Compound  Space group  Method  Result
CuOPdSe  P4/nmm, no. 129  HSE06  theoretical band gap 0.00 eV
intermetallic V6Mo5Al  Immm, no. 71  r2SCAN  reflectance (450 nm) 57 %; reflectance (550 nm) 60 %; reflectance (633 nm) 63 %; reflectance (650 nm) 63 %